Calculated properties

According to PBE, M'-YTaO4 has a unit-cell volume (Z = 2) of 150.8 Å³.
At the PBEsol level, KTaO3 (space group Pm-3m, no. 221) shows a unit-cell volume of 63.53 Å³ and a number of formula units Z of 1.
At the HSE12s level, Sc3CoAl3Ge2 (space group P-62m) shows a unit-cell volume (Z = 1) of 150.6 Å³.
At the LAK level, AuCuGa4 (space group P4/mmm) shows a unit-cell volume (Z = 1) of 109.5 Å³.
According to r2SCAN, ScNbN2 (space group P6_3/mmc, no. 194) has a unit-cell volume (Z = 2) of 86.71 Å³.
According to r2SCAN, hexagonal delafossite CuScO2 has a unit-cell volume (Z = 2) of 101.6 Å³.
According to PBE+D3(BJ), TaZrS4 (space group P-6m2, no. 187) has a unit-cell volume (6 atoms) of 120.8 Å³.
At the r2SCAN level, Ti2AlB2 (space group Cmmm, no. 65) shows a unit-cell volume of 113.2 Å³, a number of atoms in the cell of 10 and a volume per atom of 11.32 Å³.